DFT results

BaNiCuAs2 in I-4m2, (001) surface, ending in half a plane of Ba over As by DFT (r2SCAN) => γ_surf 0.72 J m-2
Mg2Zn3SeS4 in I-4m2, (1110) surface, ending in Mg2Zn3SeS4 over Mg2Zn3SeS4 by DFT (r2SCAN) => γ_surf 0.55 J m-2
Ir2CaGe2 (101) in I4/mmm, no. 139, outermost layer half a plane of Ca, subsurface Ir by DFT (r2SCAN) => γ_surf 1.61 J m-2
TiMoSi in P-62m, (10-10) surface, 11.9 Å film by hybrid DFT (HSE06) (remark: doubtful: it includes the strain energy of another functional's geometry) => γ_surf 2.56 J m-2
Ag3Pt (010) in C2/m, no. 12, 7.1 Å thick layer by DFT (LDA) (remark: doubtful: it includes the strain energy of another functional's geometry) => γ_surf 1.72 J m-2
AgPtGaO4 in Imma, (101) surface, ending in half a plane of Ga over Ag by DFT (r2SCAN) => γ_surf 1.36 J m-2
FeCoB in Ima2, (121) surface by DFT (r2SCAN) => γ_surf 2.61 J m-2
Fe3MnV4 (111) in P-4m2, no. 115 by DFT (r2SCAN) => γ_surf 2.56 J m-2
Al3Sc5 (100) in I4/mmm, no. 139, 4.3 Å thick layer by PET-OMat-S (machine-learned potential) => γ_surf 1.04 J m-2
Ti2Ni2Ir2ZnAl in P-4m2, (112) surface, ending in Ti2Ni2Ir2ZnAl over Ti2Ni2Ir2ZnAl by DFT (r2SCAN) => γ_surf 1.96 J m-2
BiSnLa (021) in Cmcm, no. 63 by DFT (r2SCAN) => γ_surf 0.73 J m-2
BiGd6O12 (14-50) in R-3, no. 148, outermost layer 2 O, subsurface Gd6BiO8 by DFT (r2SCAN) => γ_surf 1.19 J m-2
Ti3MgN4 (201) in Cmmm, no. 65, outermost layer Ti3MgN4, subsurface Ti3MgN4 by DFT (r2SCAN) => γ_surf 1.40 J m-2
TbLiSe2 (11-20) in R-3m, no. 166, 6.0 Å thick layer by DFT-PBEsol => γ_surf 0.92 J m-2
Zn4MgS5 (10-10) in P3m1, no. 156 by DFT (r2SCAN) => γ_surf 0.52 J m-2
Ta2As (100) in Pnnm, no. 58, outermost layer half a plane of As, subsurface TaAs by DFT (r2SCAN) => γ_surf 1.54 J m-2